{"compound": "cubic BiSn4In4Sb3", "space_group": "No. 215", "method": "DFT (PBEsol)", "unit cell volume [Å³]": 379.0, "number of atoms in the cell": 12}